Simulation summary

When Zn2MnBr8 in C2/m is calculated with r2SCAN+U+rVV10, the N_V (300 K) is 6.7e+19 per cm³, the valence-band separation E_v1 − E_v2 within the VBM spin channel is 0.01 eV and the energy spacing ΔE between the α- and β-spin valence-band tops is 0.15 eV.
When KNaIn2Cl8 in I-4, no. 82 is calculated with r2SCAN+rVV10, the energy above the convex hull is 38 meV atom⁻¹, the cohesive energy E_c is 3.18 eV per atom and the mass per unit volume is 2.94 g/cm³.
When the PdSn4/ZnSe(110) metal-semiconductor junction is calculated with r2SCAN with HSE06 band edges (remark: this method failed its lab check), the electron Schottky barrier is 0.87 eV and the hole Schottky barrier is 1.42 eV.
We ran Ziman's formula (on r2SCAN's electron-phonon coupling, with PBEsol's spin-orbit correction) on Sc3TlB in Pm-3m, no. 221 and found that its (1/ρ)(dρ/dT) of the phonon-limited resistivity at room temperature in r2SCAN with any SOC correction is 0.395 % per K.